First-principles data

rev-vdW-DF2 run on trigonal MoNbS2Se2 (space group P3m1) finished: unit-cell volume = 119.6 Å³, number of atoms in the cell = 6, volume per atom = 19.94 Å³
DFT-r2SCAN run on SrPdAs (space group P63/mmc) finished: unit cell volume = 142.5 Å³, number of formula units Z = 2
DFT-r2SCAN run on tetragonal Pt2PdMn (space group P4/mmm) finished: unit-cell volume = 59.44 Å³, number of atoms in the cell = 4, volume per atom = 14.86 Å³
PBE+U run on monoclinic Ni2Na2TeO6 (space group C2/m) finished: unit cell volume (Z = 2) = 266.6 Å³, volume per atom = 12.12 Å³
DFT-r2SCAN run on hexagonal Co2BaSi (space group P6_3/mmc) (remark: doubtful) finished: unit cell volume = 166.8 Å³, number of atoms in the cell = 8, volume per atom = 20.85 Å³
PET-MAD-S 1.6+D3(BJ) (machine-learned potential) run on tetragonal ZnHg2PbTe4 (space group P-4m2) finished: unit cell volume (8 atoms) = 285.4 Å³
WC run on MgSn2ZnTe4 (space group P2/m) finished: conventional cell volume = 223.3 Å³, number of atoms in the cell = 8, volume per atom = 27.92 Å³
DFT-PBEsol run on monoclinic Al2GaInO6 (space group Cm) finished: cell volume V = 218.6 Å³, number of formula units Z = 2, volume per atom = 10.93 Å³
DFT-r2SCAN run on MgIn2SiSn2 (space group Ibam) finished: conventional cell volume = 611.6 Å³, number of formula units Z = 4
r2SCAN+U run on orthorhombic NiY2SrO5 (space group Immm) finished: conventional cell volume (Z = 2) = 238.7 Å³
PET-OMat-S (machine-learned potential) run on rhombohedral TiBaP2 (space group R-3m) finished: unit cell volume (hexagonal axes) = 275.7 Å³, number of formula units Z = 3, volume per atom = 22.98 Å³
PET-MAD-S 1.6 (machine-learned potential) run on Al2PSb (space group P4/mmm) finished: unit-cell volume = 80.15 Å³, number of atoms in the cell = 4
optPBE-vdW run on tetragonal Bi2MgCa (space group P4/nmm) finished: cell volume V = 242.9 Å³, number of formula units Z = 2
DFT-PBEsol run on monoclinic Zn2Mg2S3Se (space group Pm) finished: cell volume = 173.3 Å³, number of formula units Z = 1
DFT-PBEsol run on CoNi2Cu2 (space group I4/mmm) finished: volume of the conventional unit cell (Z = 2) = 107.6 Å³, volume per atom = 10.76 Å³
DFT-r2SCAN run on BaPdZn2 (space group Cmcm) finished: cell volume (Z = 4) = 374.6 Å³, volume per atom = 23.41 Å³